hexagonal AlHRbSb (P6_3mc)
functional: DFT-LDA
volume of the conventional unit cell: 205.7 Å³
number of atoms in the cell: 8

tetragonal FePdScZr (I4/mmm)
functional: GGA-PBEsol
volume of the conventional unit cell (16 atoms): 260.3 Å³
volume per atom: 16.27 Å³

cubic ZnTe (zinc telluride) (F-43m)
functional: r²SCAN
volume of the conventional unit cell (8 atoms): 228.5 Å³

Cd2AsI (R-3m)
functional: DFT-LDA
volume of the conventional unit cell (hexagonal axes, Z = 3): 305.3 Å³

rhombohedral C2V2Zr (R-3m)
functional: r2SCAN+SOC
volume of the conventional unit cell (hexagonal axes, 15 atoms): 177.2 Å³
volume per atom: 11.81 Å³

wurtzite indium(III) nitride
functional: GGA-PBE
volume of the conventional unit cell (Z = 2): 64.35 Å³

rhombohedral CoIr3Y2 (R-3m)
functional: r²SCAN
volume of the conventional unit cell (hexagonal axes): 310.7 Å³
number of atoms in the cell: 18

Ti4Rh (I4/mmm)
functional: GGA-PBE
volume of the conventional unit cell (Z = 2): 162.6 Å³
volume per atom: 16.26 Å³

trigonal In3Pd2 (P-3m1)
functional: PBE+D3
volume of the conventional unit cell (Z = 1): 99.35 Å³
volume per atom: 19.87 Å³

rhombohedral SeTeY2 (R3m)
functional: r2SCAN+rVV10
volume of the conventional unit cell (hexagonal axes): 315.1 Å³
number of formula units Z: 3

cubic Cs2I6U (Fm-3m)
functional: GGA-PBEsol
volume of the conventional unit cell (36 atoms): 1620 Å³

ZnTi5Nb6O26 (P2/m)
functional: r²SCAN
volume of the conventional unit cell: 985.7 Å³
number of atoms in the cell: 76
volume per atom: 12.97 Å³

Y2FeNi6 (R-3m)
functional: r²SCAN
volume of the conventional unit cell (hexagonal axes): 763.0 Å³
number of formula units Z: 6

Zn2Sn4Se5Te (P3m1)
functional: GGA-PBEsol
volume of the conventional unit cell: 290.3 Å³
number of atoms in the cell: 12

hexagonal GeMoTi (P-62m)
functional: GGA-PBEsol
volume of the conventional unit cell: 138.6 Å³
number of atoms in the cell: 9

wurtzite aluminum antimonide (P6_3mc)
functional: MACE-MPA-0+D3(BJ) (machine-learned potential)
volume of the conventional unit cell (4 atoms): 115.7 Å³

orthorhombic K2ZnCl4 (potassium zinc chloride) (Pnma)
functional: r2SCAN+rVV10
volume of the conventional unit cell (Z = 4): 768.0 Å³
volume per atom: 27.43 Å³

monoclinic Bi2LiNbO6 (Pm)
functional: GGA-PBEsol
volume of the conventional unit cell: 160.6 Å³
number of formula units Z: 1
volume per atom: 16.06 Å³

tetragonal AgO6ScTi2 (I-42m)
functional: GGA-PBE
volume of the conventional unit cell (Z = 2): 221.2 Å³
volume per atom: 11.06 Å³

trigonal Nb3S5Sc (P3m1)
functional: r²SCAN
volume of the conventional unit cell (9 atoms): 160.4 Å³

orthorhombic InLaTe2 (Amm2)
functional: DFT-LDA
volume of the conventional unit cell: 234.1 Å³
number of atoms in the cell: 8
volume per atom: 29.26 Å³

monoclinic K2Te3Ti (C2/m)
functional: r2SCAN+rVV10
volume of the conventional unit cell: 798.7 Å³
number of formula units Z: 4

monoclinic Mn2S4V (C2/m)
functional: SevenNet-l3i5 (machine-learned potential)
volume of the conventional unit cell: 240.7 Å³
number of formula units Z: 2

TlMnF4 (P-43m)
functional: MACE-MPA-0 (machine-learned potential)
volume of the conventional unit cell (Z = 1): 137.2 Å³

tetragonal Ag5Bi3Sr (P4/nmm)
functional: r²SCAN
volume of the conventional unit cell (Z = 2): 448.6 Å³

monoclinic BaO5Sr4 (C2/m)
functional: SevenNet-0 (machine-learned potential)
volume of the conventional unit cell: 370.6 Å³
number of formula units Z: 2
volume per atom: 18.53 Å³

hexagonal O8SiV6 (P6_3mc)
functional: HSE
volume of the conventional unit cell: 299.1 Å³
number of formula units Z: 2
volume per atom: 9.970 Å³

α-NaFeO2-type SrHfN2 (R-3m)
functional: r²SCAN
volume of the conventional unit cell (hexagonal axes): 171.2 Å³
number of atoms in the cell: 12

Tl2AgFeF6 (R-3)
functional: r2SCAN+U
volume of the conventional unit cell (hexagonal axes, 30 atoms): 484.2 Å³

orthorhombic InSe5Sr2Y (Cmc2_1)
functional: MACE-MPA-0 (machine-learned potential)
volume of the conventional unit cell: 1024 Å³
number of atoms in the cell: 36

CaAg2Se2 (P-3m1)
functional: PET-OMAD-S (machine-learned potential)
volume of the conventional unit cell (Z = 1): 110.9 Å³

hexagonal O6PbSn2Sr (P-6m2)
functional: GGA-PBEsol
volume of the conventional unit cell: 150.1 Å³
number of formula units Z: 1
volume per atom: 15.01 Å³